Formula, Theory, Result
TiN(001) on Mo2N(001) (anti-anatase structure), r²SCAN+rVV10, "separation work 2.17 J/m^2; effective work of adhesion min(W_sep, 2γ_metal) 2.17 J/m^2; interface spacing 2.40 Å"
PbFCl-type LaSF(001) grown on orthorhombic Sb₂S₃(100), r²SCAN+rVV10, ideal work of separation (W_sep) 0.26 J/m^2; shortest distance across the interface 3.00 Å; interfacial dipole 0.26 eV